First-principles data

Formula  Symmetry  Case  Functional  Remark  Result
ordered Mg₀.₄Cd₀.₂Zn₀.₄O  R3m, no. 160  -  r2SCAN meta-GGA  without LO-TO splitting  highest-frequency Γ mode without LO–TO splitting 629 cm-1
TeO3  Pnna  -  WC  -  relative total energy (R3̄c phase taken as zero) 18.29 meV/atom
La₄Se₃  R3̄m, no. 166  -  r2SCAN+rVV10  -  resistivity × MFP, worst axis 121 ×10⁻¹⁶ Ω m²
NaTl₂PuI₆  R3, no. 146  -  r2SCAN+U  -  average atomic basin volume of sodium from Bader analysis 10.6 Å3; average atomic basin volume of thallium from Bader analysis 35.7 Å3; average atomic basin volume of plutonium from Bader analysis 23.0 Å3; average atomic basin volume of iodine from Bader analysis 54.7 Å3
TiPt2Al  P4/mmm  -2% biaxial strain in the (001) plane  rev-vdW-DF2  -  lowest Γ-point phonon frequency excluding acoustic modes (imaginary reported as negative) 76.43 cm-1
Ti4Mn4AlH2  Cmcm  -  r2SCAN meta-GGA  -  D_calc 5.28 g/cm^3; cohesive energy (E_coh) 3.91 eV atom⁻¹; electronic DOS g(EF) 0.63 per eV per atom
YCo₅(0001)/K₃P(0001) contact  -  -  r2SCAN+rVV10 with HSE06 band edges  this method failed a lab check: a barrier's change between two metals on one substrate  n-type SBH 0.448 eV; p-type SBH 0.425 eV
ordered Mg₂In₀.₅Ga₀.₅SbN₄  Pm, no. 6  -  r2SCAN+D3(BJ)  -  me* 0.18 m₀
tungsten pentachloride  C2/m, no. 12  -  r2SCAN+U+rVV10  -  width of the fully spin-polarized energy window below the VBM 1.00 eV; opposite-spin CBM relative to the overall CBM 0.59 eV
Sc₂Ru₄BCSi₂  Amm2, no. 38  -  HSE06 hybrid DFT  -  density of states within about 0.2 eV of the Fermi energy 0.228 states/eV per atom
ZrAl₂Ge  I4/mmm, no. 139  (112) surface  DFT (PBEsol)  -  vacuum work function 4.3 eV
Fe7B3  P63mc  -  r2SCAN meta-GGA  -  EFG Vzz (B) -0.58 ×10²¹ V/m²; electric field gradient asymmetry η at the boron nucleus 0.22; magnitude of the B quadrupole coupling constant 0.566 MHz; B NQR frequency ν_NQR (highest line) 0.285 MHz